Calculated properties

SnHgAg2Te2S2(100) slab [C2] by band alignment in G0W0 (on r2SCAN's bands) => surface ionisation energy by G0W0 5.54 eV, surface electron affinity by G0W0 at the most stable face 5.04 eV
lead titanium oxide (PbTi2O6) [Pbcn], (311) surface by band alignment in G0W0 (on r2SCAN's bands) (remark: about 0.6 eV less on a face of like energy) => surface ionisation energy by G0W0 8.50 eV, surface electron affinity by G0W0 at the most stable face 5.21 eV